Computed values

According to r²SCAN with spin–orbit coupling, n-type carriers in As2 O6 Tl1 (P-31m) has a highest power factor over relaxation time (300 K) of 2.1 ×10¹⁰ W/(m K² s), a highest power factor over relaxation time (600 K) of 5.6 ×10¹⁰ W/(m K² s) and a highest power factor over relaxation time (900 K) of 9.4 ×10¹⁰ W/(m K² s).
According to r²SCAN+rVV10 with HSE06 band edges, InSe monolayer in contact with Au(111) (remark: this method failed a lab check: a barrier's change between two contacts, against spectra) has an electron barrier of 0.448 eV and a hole barrier of 1.96 eV.
At the HSE06 with spin–orbit coupling level, holes in Hg3BeSe4 (I-42m) shows a highest power factor over relaxation time (300 K) of 6.8 ×10¹⁰ W/(m K² s), a highest power factor over relaxation time (600 K) of 25 ×10¹⁰ W/(m K² s) and a highest power factor over relaxation time (900 K) of 47 ×10¹⁰ W/(m K² s).
According to r2SCAN, Co1 Ni4 Pd3 (P4/mmm) has a calculated band gap of 0.0 eV.
According to r2SCAN, S2 Sn1 Y3 (Immm) has a mean interband ε2 from 800 to 2500 nm of 8.5.
According to r2SCAN, Cr1 O8 Sc2 Te1 (Cmmm) has a mean phonon frequency (Sc) of 280 cm-1, a mean phonon frequency (Cr) of 310 cm-1, a mean phonon frequency (Te) of 250 cm-1 and a mean phonon frequency (O) of 451 cm-1.
According to PBEsol, Al1 Cd2 O2 P1 (Cmc2_1) has an elastic Debye temperature of 280.0 K.
At the r2SCAN level, Co2 Hf1 Si2 (I4/mmm) shows a density of states within about 0.4 eV of the Fermi level of 0.473 states/eV per atom.
At the PET-OMat-S (machine-learned potential) level, Sc2NbGaC (P4/mmm) shows a lowest optical phonon at the zone centre (negative if imaginary) of 114.1 cm⁻¹.
According to r²SCAN+rVV10, Br6 Fr1 I1 (C2/m) has a nearest neighbours (Br–Br) of 2.39 Å, a nearest neighbours (I–Br) of 2.69 Å and a nearest neighbours (Fr–Br) of 3.64 Å.
According to r2SCAN, Ga1 Mg2 Zr1 (P4/mmm) has a field gradient Vzz (Mg) of 1.65 ×10²¹ V/m², a field gradient's asymmetry (Mg) of 0.53, a quadrupole coupling size (Mg) of 7.92 MHz, a highest NQR line (Mg) of 2.27 MHz, a field gradient Vzz (Zr) of 3.20 ×10²¹ V/m² and a field gradient's asymmetry (Zr) of 0.00.
At the dielectric-dependent PBE0 level, a-SiO2/MoTe2 monolayer (remark: a learned potential made the glass; this method failed its lab check) shows a calculated insulator gap of 9.830 eV.
According to HSE06, N12 Rb2 Zn1 (Pca2_1) has a calculated least direct gap of 5.27 eV and a calculated band gap with spin-orbit coupling of 5.27 eV.
At the r2SCAN level, Al1 S2 Se3 Y6 (C2/m) shows a field gradient Vzz (Al) of 2.46 ×10²¹ V/m², a field gradient's asymmetry (Al) of 0.23, a quadrupole coupling size (Al) of 8.71 MHz, a highest NQR line (Al) of 2.59 MHz, a field gradient Vzz (S) of 0.59 ×10²¹ V/m² and a field gradient's asymmetry (S) of 0.42.
According to HSE06, Li1 Te2 V1 (P6_3/mmc) (biaxially strained by +2% in the (0001) plane, cell otherwise fixed) has a lowest optical phonon at the zone centre (negative if imaginary) of 34.05 cm⁻¹.
At the r²SCAN+U level, Ce1 F8 Li2 Pu1 (I-4) shows an energy above hull of 40 meV/atom and a density of 5.72 g/cm³.